1. RhTe in P6<sub>3</sub>mc: GGA-PBEsol cell volume (4 atoms) 90.20 Å³, volume per atom 22.55 Å³
2. wurtzite InP: DFT-LDA cell volume 99.13 Å³, number of formula units Z 2